crystal & method & largest lasting magnetic moment of any d shell in the paramagnetic regime [μB] & largest instantaneous d-shell magnetic moment [μB] \\
\hline
2H-MoTe₂ & PBEsol+DMFT & 0.000 & 1.786 \\